First-principles data

We ran r2SCAN meta-GGA on ordered In0.8Ga0.2 in P-1, no. 2 and found that its cohesive energy of the solid is 2.45 eV/atom, its DOS at the Fermi level is 0.43 per eV per atom, its unenhanced Sommerfeld coefficient γ is 1.01 mJ/(mol K²) and its theoretical density is 7.09 g/cm³.
In experiments on Ca2V2O7 (P-1), the standard entropy is 220.5 J/(mol K) (298 K). When Ca2V2O7 in C2/m, no. 12 is calculated with r2SCAN meta-GGA, the 50 K vibrational entropy is 16 J/(mol K), the 100 K vibrational entropy is 58 J/(mol K), the 200 K vibrational entropy is 148 J/(mol K), the 298 K vibrational entropy is 223 J/(mol K), the 600 K vibrational entropy is 384 J/(mol K) and the 1000 K vibrational entropy is 515 J/(mol K).
When PdAu2Zn5 in I4/mmm, no. 139 is calculated with r2SCAN meta-GGA, the energy above the convex hull is 39 meV per atom, the cohesive energy of the solid is 2.55 eV/atom, the DOS at the Fermi level is 0.21 per eV per atom, the unenhanced Sommerfeld coefficient γ is 3.92 mJ/(mol K²), the theoretical density is 11.6 g/cm³ and the formation energy per atom including spin-orbit coupling is -0.270 eV/atom.
When ScCrC2 in P63/mmc, no. 194 is calculated with r2SCAN, harmonic, at constant volume, the harmonic phonon specific heat C_ph at 298 K using the r2SCAN functional is 70.8 J/(mol K).
When Ba8Ag2Ge in Cm is calculated with r2SCAN meta-GGA, the energy above the convex hull is 78 meV per atom, the cohesive energy of the solid is 2.55 eV/atom, the DOS at the Fermi level is 0.72 per eV per atom, the unenhanced Sommerfeld coefficient γ is 18.6 mJ/(mol K²) and the theoretical density is 4.26 g/cm³.
We ran PBEsol+DMFT on Na2NiCuAs2 in P-6m2 and found that its electronic specific-heat coefficient γ is 8.874 mJ/(mol K²).
We ran r2SCAN meta-GGA on Nb3Mo13 in Pm-3m, no. 221 and found that its energy above the convex hull is 0.0 meV per atom, its cohesive energy of the solid is 5.85 eV/atom, its DOS at the Fermi level is 0.52 per eV per atom, its unenhanced Sommerfeld coefficient γ is 19.5 mJ/(mol K²) and its theoretical density is 9.90 g/cm³.
We ran r2SCAN meta-GGA on SrIr2Al9 in P6/mmm, no. 191 and found that its energy above the convex hull is 0.0 meV per atom, its cohesive energy of the solid is 4.63 eV/atom, its DOS at the Fermi level is 0.12 per eV per atom, its unenhanced Sommerfeld coefficient γ is 3.4 mJ/(mol K²), its theoretical density is 5.18 g/cm³ and its formation energy per atom including spin-orbit coupling is -0.590 eV/atom.
When Sr16Ti8O31 in P-1, no. 2 is calculated with r2SCAN+U, the energy above the convex hull is 10 meV per atom, the DOS at the Fermi level is 0.016 per eV per atom, the unenhanced Sommerfeld coefficient γ is 2.2 mJ/(mol K²) and the theoretical density is 4.96 g/cm³.
We ran r2SCAN meta-GGA on FeRh5Zn4 in P4/mmm, no. 123 and found that its energy above the convex hull is 1 meV per atom, its cohesive energy of the solid is 4.20 eV/atom, its DOS at the Fermi level is 0.36 per eV per atom, its unenhanced Sommerfeld coefficient γ is 8.6 mJ/(mol K²) and its theoretical density is 10.38 g/cm³.
When ScPd2In4 in P4/mmm, no. 123 is calculated with r2SCAN meta-GGA, the energy above the convex hull is 19 meV per atom, the cohesive energy of the solid is 3.69 eV/atom, the DOS at the Fermi level is 0.37 per eV per atom, the unenhanced Sommerfeld coefficient γ is 6.09 mJ/(mol K²) and the theoretical density is 8.33 g/cm³.
We ran r2SCAN meta-GGA on Sc8ZnC4 in C2/m, no. 12 and found that its energy above the convex hull is 72 meV per atom, its cohesive energy of the solid is 5.44 eV/atom, its DOS at the Fermi level is 0.49 per eV per atom, its unenhanced Sommerfeld coefficient γ is 14.9 mJ/(mol K²) and its theoretical density is 3.54 g/cm³.
When Ca2PtZn3Ge4 in P-4m2, no. 115 is calculated with r2SCAN meta-GGA, the energy above the convex hull is 69 meV per atom, the cohesive energy of the solid is 3.44 eV/atom, the DOS at the Fermi level is 0.34 per eV per atom, the unenhanced Sommerfeld coefficient γ is 8.0 mJ/(mol K²), the theoretical density is 6.68 g/cm³ and the formation energy per atom including spin-orbit coupling is -0.452 eV/atom.
When CuAuSe2S2 in P21/m, no. 11 is calculated with r2SCAN meta-GGA, the 50 K vibrational entropy is 27.6 J/(mol K), the 100 K vibrational entropy is 75.6 J/(mol K), the 200 K vibrational entropy is 152.4 J/(mol K), the 298 K vibrational entropy is 205.8 J/(mol K), the 600 K vibrational entropy is 306.6 J/(mol K) and the 1000 K vibrational entropy is 382.2 J/(mol K).
When Nb2CuCS2 in P3m1, no. 156 is calculated with PBEsol+DMFT, the electronic specific-heat coefficient γ is 3.984 mJ/(mol K²).
When Ti6O in P-31c (+2.4% biaxial strain in the (10-10) plane) is calculated with PBEsol+DMFT, the electronic specific-heat coefficient γ is 9.681 mJ/(mol K²).